AsBaPd (P6̄m2), (112̄0) face, t_film = 10.8 Å by TM => vacuum work function 3.30 eV
CuSn2Sb3 (Cc), (001) surface, ending in Sb over 2 Sb by r²SCAN+rVV10 => vacuum work function 5.16 eV
BPt₆ (C2/c), (010) face, top layer a half layer of Pt, then 2 Pt by r²SCAN => vacuum work function 5.37 eV
Al₃Mn₄Ti₂ (P3̄m1), (101̄3) face by r²SCAN => vacuum work function 4.26 eV
KMo₆S₈ (R3̄), (112̄0) face, top layer S, then MoS by r²SCAN => vacuum work function 5.34 eV
HfMn₂Nb (Fm3̄m), (110) face, t_film = 8.7 Å by optB88-vdW => vacuum work function 4.08 eV
orthorhombic CaNbO₃, (001) face, top layer 2 O, then O by r²SCAN => vacuum work function 2.82 eV
Al₃O₂Y₉ (P3̄m1), (101̄1) face, top layer Y₆O₂, then Y₃Al₃ by r²SCAN => vacuum work function 3.30 eV
NiSi₂Tb (Cmcm), (111) face, non-spin-polarized by r²SCAN => vacuum work function 4.20 eV
CoZn3 (I4/mmm), (001) surface by r²SCAN => vacuum work function 4.08 eV
La6Ir2O (P21/c), (010) surface, ending in La over La and Ir by r²SCAN => vacuum work function 2.66 eV
HfTiPd2Cu2In2 (P-4m2), (001) surface, ending in TiIn over PdCu by r²SCAN => vacuum work function 4.20 eV